First-principles data

AM05 predicts that V5Pt (Cmmm) has a DOS near EF (about ±0.2 eV) of 0.855 states/eV per atom.
PBEsol predicts that a neutral Ru vacancy in RuIr₃Co₃ (P6₃/m) (28-atom supercell) has a DOS near EF (about ±0.4 eV) of 1.385 states/eV per atom, a spin polarization ratio near the Fermi energy of 2.96 % and a highest spin moment of any atom of 1.174 μB.
r2SCAN+U gives Pb₂CoTeO₆ (R3̄) a ⟨μ_spin(Co)⟩ including induced moments of 3 μB.
r²SCAN predicts that Zr₂Ni₄ZnAl (P3̄m1) has a number of electrons in occupied 3p states per Al atom of 2.5 and a DOS-weighted average of E − EF over occupied Al 3p states of -3.09 eV.
r2SCAN+U gives CaLaAgFeO₆ (Pc) a maximum local spin magnetic moment μ_spin within a sphere of 3.15 μB and an E(best non-AM order) − E(best AM order) of -1.5 meV per magnetic atom.
r²SCAN gives Y2NiAlGe5 (Amm2) an average volume per atom of 19.2 A^3/atom.
r2SCAN+U gives spinel MgMn₂O₄ (I4₁/amd) an ω_max of 722 cm⁻¹, a highest long-wavelength LO phonon frequency ωLO of 722 cm⁻¹, an average phonon frequency of 385 cm⁻¹, a Debye temperature θD from the average phonon frequency of 738 K, a widest gap in the phonon density of states of 0 cm⁻¹ and an E_ZPE of 71.5 meV per atom.
r2SCAN with spin–orbit coupling gives electrons in WGe2 (Pnma) (remark: The undoped crystal's own electrons and holes change the coefficient by 10 μV/K or more up to 10²⁰ per cm³ at 300 K, up to 10²¹ at 600 K and up to 10²¹ at 900 K, and the second set's often at heavier doping and lower temperature too. Those values, of which some even have their sign reversed, hang on the overlap, and on giving electrons and holes the same relaxation time. HSE06 gives these bands no gap) an absolute Seebeck coefficient S(T = 900 K) at doping level N = 1e+19 cm⁻³ of 4 μV/K, an absolute Seebeck coefficient S(T = 900 K) at doping level N = 1e+20 cm⁻³ of 0 μV/K and an absolute Seebeck coefficient S(T = 900 K) at doping level N = 1e+21 cm⁻³ of -41 μV/K.
r2SCAN+rVV10 gives Nb2S9 (P-1) a LTC in the direction of easiest heat flow at 300 K from the phonon Boltzmann equation at the r2SCAN level of 5.81 W/m·K.
r²SCAN gives Sc₃Ti₄Ge₂N₁₀ (R3̄m) a net magnetic moment μ of 0.00 Bohr magnetons per atom.
r²SCAN gives the (102) surface of Cu2BeSnSe4 (I-4) (ending in half a plane of Se over 2 Se, from the bulk band edges) a surface electron affinity (EA) of 4.88 eV.
r2SCAN+rVV10 predicts that Na4MgSi2Te6 (C2) has an elastic stiffness C46 of 3.6 GPa.
r2SCAN with spin–orbit coupling predicts that V₆GaSb (Pm3̄) has a magnetic polarization J (spin only) of 0.12 T.
r²SCAN gives U₃Ni₂P₄ (C2/m) a formation energy of -1.04 eV per atom.
HSE06 gives a La-on-W substitution in 2H-WSe₂ (remark: further charges may be stable) a transition level ε(0/-1) measured from the VBM of 0.44 eV, a transition level ε(0/-1) measured down from the CBM of 1.08 eV, a transition level ε(-1/-2) measured from the VBM of 0.90 eV and a transition level ε(-1/-2) measured down from the CBM of 0.62 eV.
PET-OMat-S (machine-learned potential) predicts that Ta₅VCo₁₀ (Immm) ((001) plane strained biaxially by +3%) has a strain-induced change in total energy of 20.73 meV per atom and a direction-averaged in-plane stress σip (positive for tension) of 8.135 GPa.